{"compound": "LaRhGe", "space_group": "P2₁3", "method": "DFT (r2SCAN)", "net magnetization [Bohr magnetons per atom]": 0.0}
{"compound": "Tm2TeS2", "space_group": "P-3m1", "method": "DFT (r2SCAN)", "remark": "4f moments left out", "net magnetization [Bohr magnetons per atom]": 0.0}
{"compound": "ordered GeSe₀.₅S₀.₅", "space_group": "Pmc2₁", "method": "r2SCAN+rVV10", "net magnetization [Bohr magnetons per atom]": 0.0}
{"compound": "La3Mn2Ta2O12", "space_group": "P1", "method": "DFT (PBE)", "net magnetization [Bohr magnetons per atom]": 0.0}
{"compound": "Y₃Al₁₁", "space_group": "Immm", "method": "DFT (PBE)", "net magnetization [Bohr magnetons per atom]": 0.0}
{"compound": "K(NO₂)(SO₄)", "space_group": "P3", "method": "DFT (r2SCAN)", "net magnetization [Bohr magnetons per atom]": 0.0}
{"compound": "AuIn₂", "space_group": "Fmm2", "method": "DFT (r2SCAN)", "net magnetization [Bohr magnetons per atom]": 0.0}
{"compound": "CaPb₂TeO₆", "space_group": "R3̄", "method": "DFT (r2SCAN)", "net magnetization [Bohr magnetons per atom]": 0.0}
{"compound": "Eu2Hf2O5S2", "space_group": "I4/mmm", "method": "DFT (r2SCAN)", "remark": "the magnetic order is undecided", "net magnetization [Bohr magnetons per atom]": 1.1}
{"compound": "Ga9Sb7H2Te2", "space_group": "Amm2", "method": "r2SCAN+D4", "net magnetization [Bohr magnetons per atom]": 0.0}
{"compound": "CaZn₃O₄", "space_group": "I4̄2m", "method": "hybrid DFT (HSE06)", "net magnetization [Bohr magnetons per atom]": 0.0}
{"compound": "RbLaMo₂O₈", "space_group": "P4/nnc", "method": "DFT (r2SCAN)", "net magnetization [Bohr magnetons per atom]": 0.0}
{"compound": "RbPbSnTe₂Cl", "space_group": "Pmn2₁", "method": "hybrid DFT (HSE06)", "net magnetization [Bohr magnetons per atom]": 0.0}
{"compound": "LiBaPo₃", "space_group": "Cmcm", "method": "r2SCAN+rVV10", "net magnetization [Bohr magnetons per atom]": 0.0}
{"compound": "PdSeS", "space_group": "P2₁2₁2₁", "method": "rev-vdW-DF2", "net magnetization [Bohr magnetons per atom]": 0.0}
{"compound": "K₃BiF₆", "space_group": "R3", "method": "hybrid DFT (HSE06)", "net magnetization [Bohr magnetons per atom]": 0.0}
{"compound": "Ag₅Gd₂In₃O₁₀", "space_group": "R3̄m", "method": "DFT (r2SCAN)", "net magnetization [Bohr magnetons per atom]": 0.0}
{"compound": "hexagonal NaBiF₄", "method": "DFT (r2SCAN)", "net magnetization [Bohr magnetons per atom]": 0.0}
{"compound": "NaLi₂FeF₆", "space_group": "R3", "method": "r2SCAN+U", "remark": "the magnetic order is undecided", "net magnetization [Bohr magnetons per atom]": 0.5}
{"compound": "Sc₃AlO", "space_group": "Pm3̄m", "method": "r2SCAN+rVV10", "net magnetization [Bohr magnetons per atom]": 0.0}
{"compound": "KBa₂CoO₄", "space_group": "C2/c", "method": "r2SCAN+U", "net magnetization [Bohr magnetons per atom]": 0.5}
{"compound": "LaIr₃Al₂", "space_group": "P6/mmm", "method": "DFT (PBE)", "net magnetization [Bohr magnetons per atom]": 0.0}
{"compound": "Nb₃B₄", "space_group": "Immm", "method": "DFT (r2SCAN)", "net magnetization [Bohr magnetons per atom]": 0.0}
{"compound": "WI₂Cl₂", "space_group": "Cmmm", "method": "DFT (r2SCAN)", "net magnetization [Bohr magnetons per atom]": 0.4}
{"compound": "Ba3Cd2Sb4", "space_group": "C2/m", "method": "r2SCAN+rVV10", "net magnetization [Bohr magnetons per atom]": 0.0}
{"compound": "In₂Al₂BiAs₃", "space_group": "P3m1", "method": "optB86b-vdW", "net magnetization [Bohr magnetons per atom]": 0.0}
{"compound": "KRe₃O₂N₄", "space_group": "Amm2", "method": "DFT (r2SCAN)", "net magnetization [Bohr magnetons per atom]": 0.0}
{"compound": "(H₂OCl)(SO₃Cl)", "space_group": "Cm", "method": "r2SCAN+rVV10", "net magnetization [Bohr magnetons per atom]": 0.0}
{"compound": "AlHSe", "space_group": "P2₁2₁2₁", "method": "r2SCAN+rVV10", "net magnetization [Bohr magnetons per atom]": 0.0}
{"compound": "HfVN₂", "space_group": "R3m", "method": "DFT (PBEsol)", "net magnetization [Bohr magnetons per atom]": 0.3}
{"compound": "MnRuOs", "space_group": "Amm2", "method": "DFT (r2SCAN)", "net magnetization [Bohr magnetons per atom]": 0.0}
{"compound": "HoNi₂Ge₂", "space_group": "I4/mmm", "method": "DFT (r2SCAN)", "remark": "4f moments left out", "net magnetization [Bohr magnetons per atom]": 0.0}